formula & space group & functional & hole mass (harmonic mean over directions) [m_e] \\
\hline
BiHAt$_{2}$ & P6$_{3}$/mmc, #194 & r²SCAN+D3(BJ) & 0.253 \\
W$_{3}$S$_{5}$Se & P3m1, #156 & optPBE-vdW & 0.899 \\